Simulation summary

AlZr2HfC4 [#47] was studied in GGA-PBEsol, where its N(E) within ~0.2 eV of E_F equals 0.388 states/eV per atom, its arithmetic mean of the Voigt and Reuss shear moduli equals 126.6 GPa, its polycrystalline Young's modulus (Hill) equals 318.2 GPa, its Hill-averaged Poisson ratio equals 0.257, its longitudinal wave speed c_L in a polycrystal equals 7.171 km s⁻¹ and its transverse wave speed c_T in a polycrystalline solid equals 4.101 km s⁻¹. Within AM05, CuAu2Mg3 [#65] (at the lattice parameters of Mg3Ir2Cu) is found to have a N(E) within ~0.2 eV of E_F of 0.259 states/eV per atom. Within r²SCAN, TiO [#216] is found to have a N(E) within ~0.2 eV of E_F of 0.958 states/eV per atom, a ⟨v_F⟩ of 2.898 10⁵ m/s, an electron spin polarization in an energy window around E_F of 42.83 %, a maximum spin magnetic moment on a single atom of 0.289 μB and a structural energy difference relative to the P-62m form of 452.9 meV atom⁻¹. The (10-10) facet of PtY2Te [#166] (slab thickness = 10.6 Å) was studied in GGA-PBEsol, where its N(E) within ~0.2 eV of E_F equals 0.546 states/eV per atom. GaAgHf [#187] (at the lattice parameters of HfAgSi) was studied in rev-vdW-DF2, where its N(E) within ~0.2 eV of E_F equals 0.497 states/eV per atom and its ⟨v_F⟩ equals 4.956 10⁵ m/s. The (110) surface of BaPdZn2 [Cmcm] (11.8 Å film) was studied in r²SCAN+SOC, where its N(E) within ~0.2 eV of E_F equals 0.466 states/eV per atom. Within r²SCAN, Ga2CoHf [#63] (+1% equibiaxial strain in (100)) is found to have a N(E) within ~0.2 eV of E_F of 0.405 states/eV per atom, a strain energy E_s of 1.971 meV atom⁻¹ and a direction-averaged in-plane stress σ_ip (positive for tension) of 2.177 GPa. Within DFT-LDA, SnTa2Mg [#123] is found to have a N(E) within ~0.2 eV of E_F of 0.419 states/eV per atom and a ⟨v_F⟩ of 4.505 10⁵ m/s. Within vdW-DF3-opt2, Co2HfSi2 [I4/mmm] is found to have a N(E) within ~0.2 eV of E_F of 0.537 states/eV per atom. Hf4Mg2CN [#164] was studied in SCAN, where its N(E) within ~0.2 eV of E_F equals 0.510 states/eV per atom. AlCu4Mg3 [#123] (at the lattice parameters of Mg3Rh4Al) was studied in optB86b-vdW, where its N(E) within ~0.2 eV of E_F equals 0.267 states/eV per atom. NbTi2MoN4 [#160] was studied in r²SCAN, where its N(E) within ~0.2 eV of E_F equals 0.460 states/eV per atom. Within HSE, the (11-20) facet of MoW2TaP4 [#187] (slab thickness = 6.5 Å) is found to have a N(E) within ~0.2 eV of E_F of 0.538 states/eV per atom. anti-ThCr2Si2-type BiGd2O2 was studied in GGA-PBEsol, where its N(E) within ~0.2 eV of E_F equals 0.140 states/eV per atom, its electron spin polarization in an energy window around E_F equals -10.67 % and its maximum spin magnetic moment on a single atom equals 6.830 μB. Within PBEsol+SOC, AlBAsSb [#25] (under uniaxial strain of +4.5% in the [001] direction) is found to have a N(E) within ~0.2 eV of E_F of 0.131 states/eV per atom. The (0001) facet of In2Te [#164] (slab thickness = 11.0 Å) was studied in MGGAC, where its N(E) within ~0.2 eV of E_F equals 0.391 states/eV per atom.